TiN(100)/RbHoSe2(0001) | r²SCAN+rVV10 with HSE06 band edges (remark: this method failed a lab check: a barrier's change between two metals on one substrate; 4f levels left out) | electron barrier: 2.46 eV | hole barrier: 0.102 eV
Mg4VRh5 in P4/mmm | r²SCAN | interband ε2 (3 eV): 14 | interband ε2 (5 eV): 6.2
Sr3LaMnCrO8 in Amm2 | r²SCAN+U | electron density of states mass: 1.3 m_e | effective density of conduction states at 300 K: 3.8e+19 per cm³ | distance to the next conduction band of its spin: 0.26 eV | distance to the conduction bottom of the other spin: 0.66 eV | hole mass: 3.0 m_e | hole density of states mass: 3.6 m_e
LaAlO3 in R-3c, palladium diffusing interstitially, rhombohedral, q = +2 | r²SCAN | migration barrier (in all three dimensions): 3.30 eV
Cu10Hg3Cd2Sn5S20 in C2 | r²SCAN | shear modulus: 25 GPa | Young's modulus: 67 GPa
AcAg2BSe4 in I222 | r²SCAN | formation energy: -0.9 eV per atom
Cu2Zn3O5 in R3m, with the lattice vectors of Cd2Zn3O5 | r²SCAN | mean distance to the nearest neighbour: 2.010 Å | mean distance from the Cu site to its 4 nearest neighbours: 2.071 Å
Zr7N8 in P-1 | r²SCAN | bulk modulus: 234 GPa
Fr3Co2Cl8 in R-3m | r²SCAN+U+rVV10 | states at the Fermi level: 0.67 per eV per atom
Ba(PF6)2 in P1 | r²SCAN+rVV10 | elastic constant (C44): 8.1 GPa | elastic constant (C55): 7.1 GPa | elastic constant (C66): 9.6 GPa | elastic constant (C14): 1.5 GPa | elastic constant (C15): -1.6 GPa | elastic constant (C16): -0.4 GPa
Sc3SeS in P2/m | SevenNet-0 (machine-learned potential) (remark: without LO-TO splitting) | highest zone-center phonon: 251 cm⁻¹
YMgIn in P-62m, conduction-band electrons | HSE06 + spin-orbit coupling | highest power factor over relaxation time (300 K): 2.0 ×10¹⁰ W/(m K² s) | highest power factor over relaxation time (600 K): 7.6 ×10¹⁰ W/(m K² s) | highest power factor over relaxation time (900 K): 13 ×10¹⁰ W/(m K² s)